Calculated properties

| Formula | Space group | System | experimental value | Functional | Remark | Result |
|---|---|---|---|---|---|---|
| Sr2SeF2 | I4/mmm | - | - | r²SCAN | - | field gradient Vzz (F) 1.20 ×10²¹ V/m²; field gradient's asymmetry (F) 0.00 |
| intermetallic Ta2WCo9 | P-3m1 | - | - | EAM (force field) | without LO-TO splitting | top optical phonon 289 cm⁻¹ |
| tantalum molybdenum nitride (TaMoN) | P4/nmm | positive charge carriers (holes) | - | r2SCAN + SOC | The undoped crystal's own electrons and holes change the coefficient by 10 μV/K or more up to 10²¹ per cm³ at 300 K, up to 10²¹ at 600 K and up to 10²¹ at 900 K, and the second set's often at heavier doping and lower temperature too. Those values hang on the overlap, and on giving electrons and holes the same relaxation time. r2SCAN can close a real gap. HSE06 gives these bands no gap | Seebeck coefficient at 600 K (doping 1e+18 per cm³) 4 μV/K; Seebeck coefficient at 600 K (doping 1e+19 per cm³) 4 μV/K; Seebeck coefficient at 600 K (doping 1e+20 per cm³) 4 μV/K; Seebeck coefficient at 600 K (doping 1e+21 per cm³) 2 μV/K |
| YCa2SbO6 | R3 | - | - | r2SCAN+D3(BJ) | - | energy of formation -3.0 eV per atom |
| barium lanthanum antimonide (BaLa5Sb6) | C2/m | - | - | r2SCAN+rVV10 | - | states at Fermi level with spin-orbit coupling 0.35 per eV per atom |
| gadolinium indium nitride (Gd3InN) | Pm-3m | (110) facet | - | r²SCAN | - | work function 2.6 eV |
| stibiocolumbite (NbSbO4) | - | point defect F_O, 4a site at x = 0.08, y = 0.7, z = 0.44, growth conditions giving the lowest defect formation energy | - | r2SCAN with HSE06 band edges | further charges may be stable | formation energy with Fermi level at valence band top (charge +1) -2.25 eV |
| Sr2BN2Cl | Pnma | temperature: 600 K | - | r²SCAN | - | lattice thermal conductivity 1.2 W/(m K); isotopically pure lattice thermal conductivity 1.2 W/(m K); lattice thermal conductivity in 100 nm grains 1.1 W/(m K); lattice thermal diffusivity 0.62 mm²/s; isochoric heat capacity 1.88 MJ/(m³ K); heat capacity weighted anharmonic linewidth percent of frequency 6.1 |
| Ba6P3N | R-3 | - | - | HSE | - | computed band gap 1.4 eV |
| cubic Cs3Sb | Fm-3m | (100) surface, ending in half a plane of Cs over CsSb, from the bulk band edges | Cs3Sb (phase not stated): surface ionisation energy 2.05 eV (intrinsic photoelectric threshold) | r2SCAN+rVV10 | The ionisation energy lies outside the usual range, so it may be wrong | surface ionization energy 1.6 eV |
| zirconium cobalt silicide (ZrCoSi) | Pnma | (010) facet, thickness t = 7.6 Å | - | r2SCAN+rVV10 | - | surface energy 2.8 J/m² |
| barium chlorapatite (Ba5(PO4)3Cl) | - | - | - | r2SCAN shifted to the HSE06 gap | - | onset of direct absorption at 1 per μm 7.23 eV; computed onset above band gap 0.38 eV; onset of direct absorption at 10 per μm 7.49 eV; direct absorption at 589 nm 0.00 per μm; efficiency of an ideal solar cell 0.5 μm thick by direct absorption 0.0 % |
| Cu3Mn3Te8 | R-3m | - | - | r2SCAN + SOC | - | magnetic anisotropy constant 1.38 MJ/m³; magnetic anisotropy energy 1.0 meV per magnetic atom; magnetic anisotropy field 10 T; magnetic hardness parameter 3.97; bound on the energy product 22 kJ/m³; spin magnetisation 0.33 T |
| Ga4SnSb2Se | I-42m | point defect Ho_Ga, growth conditions giving the lowest defect formation energy | - | r2SCAN+rVV10 with HSE06 band edges | - | formation energy with Fermi level at valence band top (charge +2) 3.19 eV; formation energy with Fermi level at valence band top (charge 0) 2.86 eV; formation energy with Fermi level at valence band top (charge -1) 4.18 eV |
| Ca2Pd4GeAs3 | P-4m2 | - | - | r²SCAN | - | interband ε2 (3 eV) 5.5; interband ε2 (5 eV) 6.5 |
| PdGe2Te4 | R-3m | - | - | r2SCAN+rVV10 | - | absorption of a small sphere in water (400 to 700 nm) 14 μm²/μm³; absorption of a small sphere in water (700 to 1350 nm) 3.5 μm²/μm³ |
| melt-quenched amorphous Si0.5Mg0.4Li0.1O1.45 | - | - | - | r2SCAN+rVV10 | a learned potential made the glass | electronic dielectric constant 2.46; static dielectric constant 7.24 |
| Zr3Ni2AuAl3 | P-62m | - | - | r²SCAN | - | permittivity at 633 nm (ε1) 2.8; permittivity at 633 nm (ε2) 24 |
| lanthanum zinc manganese oxide (La2ZnMnO6) | C2/m | - | - | r2SCAN+U | - | electron mass (at 23° from a) 1.1 m_e; electron mass (at 23° from the normal to the ab plane) 1.1 m_e; electron mass (along b) 1.2 m_e |
| Rb2WOCl5 | I4mm | - | - | r2SCAN+U+rVV10 | - | distance to the next valence band of its spin 0.50 eV |
| intermetallic Mg6RhCu5 | Cmmm | - | - | r²SCAN | - | permittivity at 633 nm (ε1) -14; permittivity at 633 nm (ε2) 15 |
| intermetallic Y2Ir2Cu | Immm | - | - | r²SCAN | - | superconducting gap 0.095 meV; London penetration depth 60 nm; coherence length 680 nm; Sommerfeld coefficient with phonon enhancement 10 mJ/(K² mol of formula units); states of both spins at Fermi level 0.57 per eV per atom; plasma energy 4.0 eV |
| φ-AgIn2 | I4/mcm | - | - | HISS+SOC | - | density of states within about 0.2 eV of the Fermi level 0.308 states/eV per atom |
| 4H-SiC–Ca0.7Zr0.3O1.3 interface | - | - | - | dielectric-dependent PBE0 | a learned potential made the glass | computed insulator gap 5.580 eV |
| melt-quenched amorphous S0.83Te0.09Ge0.08 | - | - | - | r2SCAN+rVV10 | a learned potential made the glass; this method failed its lab check; its conductivities tend to be low | Allen-Feldman thermal conductivity (600 K) 0.155 W/(m K) |
| KNb0.25Ta0.75O3–SrHfO3 heterointerface (substrate: SrHfO3(001)) | - | - | - | a dielectric-dependent hybrid + SOC | this method failed a lab check: barrier for electrons | electron barrier from the first layer into the second 2.594 eV |
| Zn3Se2Te | I-4m2 | +3% [100] uniaxial strain, lateral dimensions fixed | - | r²SCAN | - | hole mass (harmonic mean over directions) 0.261 m_e; median energy of the optical transitions 5.361 eV; energy relative to the unstrained cell 6.608 meV/atom; uniaxial stress, positive in tension 2.893 GPa |
| indium aluminum oxide (In3Al5O12) | Ia-3d | (110) facet, top layer a half-occupied layer of Al, then O, from the bulk band edges | - | r²SCAN | - | surface ionization energy 7.6 eV |
| Cu2AsSe2S | Cmc21 | - | - | r²SCAN | - | quadrupole coupling size (S) 23.3 MHz; highest NQR line (S) 11.8 MHz |
| calcium tin selenide (CaSn4Se5) | Immm | - | - | r2SCAN + SOC | The undoped crystal's own electrons and holes change the coefficient by 10 μV/K or more up to 10¹⁸ per cm³ at 300 K, up to 10¹⁹ at 600 K and up to 10¹⁹ at 900 K, and the second set's often at heavier doping and lower temperature too. Those values hang on the gap, and on giving electrons and holes the same relaxation time. r2SCAN usually makes a gap too narrow. HSE06 gives these bands a gap of 0.23 eV | undoped Seebeck coefficient (300 K) 72 μV/K; undoped Seebeck coefficient (600 K) 49 μV/K; undoped Seebeck coefficient (900 K) 43 μV/K |
| calcium gallium nitride (CaGaN) | P4/nmm | - | - | r²SCAN | - | electrons per atom (filled shells, Ga 4s) 1.1; band centre from the Fermi level (filled shells, Ga 4s) -6.18 eV; electrons per atom (filled shells, Ga 4p) 1.7; band centre from the Fermi level (filled shells, Ga 4p) -3.40 eV; electrons per atom (filled shells, N 2p) 4.6; band centre from the Fermi level (filled shells, N 2p) -2.28 eV |
| K2TiTeO6 | R3 | - | - | r2SCAN shifted to the HSE06 gap | - | refractive index at long wavelengths 1.84; electronic permittivity 3.39; refractive index at 589 nm 1.88; birefringence at long wavelengths 0.091; birefringence at 589 nm 0.105; Abbe number 30 |